Computed values

With r2SCAN, we obtain for Ge3Pb6C (space group R3m) a formation energy per atom of 0.54 eV atom⁻¹.

Calculations on Cs3AcV2S8 (space group P-3m1) with r2SCAN+rVV10 yield a mean atomic volume of 32.6 Å^3/atom.

Calculations on Nb2Co2SiGe (space group P-4m2) with r2SCAN yield a formation energy per atom of -0.59 eV atom⁻¹.

With r2SCAN, we obtain for LaSc2Pd3 (space group P4/mmm) a 450 nm reflectance of 40 %, a 550 nm reflectance of 48 %, a 633 nm reflectance of 58 % and a 650 nm reflectance of 59 %.

Calculations on BaZnInGa2 (space group Imm2) with r2SCAN yield a D(EF) of 0.38 per eV per atom.

With r2SCAN+rVV10, we obtain for Fe3C (010) (Pnma) grown on TiH2 (112) (I4/mmm) a W_sep of 3.90 J/m², a shortest interatomic distance across the interface of 1.79 Å and a ΔΦ (Fe3C relative to TiH2) of 1.05 eV.

Calculations on SrZrBi2O8 (space group C2/m) with SevenNet-l3i5 (machine-learned potential) yield a formation energy per atom of -1.75 eV atom⁻¹.

Calculations on a neutral As monovacancy (5-fold site) in HfZrGe2As2 (space group P4mm) (supercell size: 24 atoms) with HSE12 yield a DOS within ~0.4 eV of EF of 0.280 states/eV per atom.

With r2SCAN with HSE06 band edges, we obtain for a F monovacancy in Ba(PF6)F (space group P-1) (most favourable growth environment for this defect, position 2i, (x, y, z) = (0.28, 0.59, 0.59)) a defect formation energy E^f for a mid-gap Fermi level of 0.55 eV.

With r2SCAN+rVV10, we obtain for AcMgPbI (space group R-3m) an E above hull of 24 meV per atom, a cohesive energy of 3.50 eV atom⁻¹, a crystal density of 6.49 g/cm^3 and an E_form (SOC) of -0.961 eV atom⁻¹.

Calculations on a small electron polaron in YWB4 (space group Pbam) with r2SCAN (remark: no self-trapped carrier was found) yield an EST of 0.00 eV.

With r2SCAN+U, we obtain for LiU3O8 (space group Amm2) a largest sphere-integrated spin magnetisation of 0.91 Bohr magnetons.

With r2SCAN+U+rVV10, we obtain for Tl2PbCrCl6 (space group P-1) an unsigned quadrupole coupling constant (QCC) of Cr of 25.1 MHz and a Cr NQR frequency ν_NQR (highest line) of 12.6 MHz.

Calculations on the Dy2Al3Si2 (010) surface (space group C2/m) (top layer Dy2Al3Si2, then Dy2Al3Si2) with r2SCAN yield a surface energy of 1.36 J/m².

Calculations on HfGe (space group Pnma) with HSE06 yield a DOS within ~0.4 eV of EF of 0.203 states/eV per atom and a maximum phonon frequency at Γ (simulation cell) of 247.5 cm^-1.

With r2SCAN+U, we obtain for cobalt(III) phosphate (CoPO4) (space group Pna21) a calculated minimum vertical gap between the valence and conduction bands of 1.79 eV.